According to DFT (r2SCAN), tetragonal SrMn2As2 in I4/mmm has a unit cell volume of 218.3 Å³ and a number of atoms in the cell of 10.
According to DFT (r2SCAN), ScZn2Te3F in P-6m2 has a unit cell volume of 149.4 Å³ and a number of formula units Z of 1.
At the MACE-MPA-0 (machine-learned potential) level, tetragonal LaPdGeP in P4/nmm shows a unit cell volume (8 atoms) of 168.5 Å³.
At the optPBE-vdW level, AgTl4AlSe8 in P-42m shows a unit cell volume (Z = 1) of 427.6 Å³.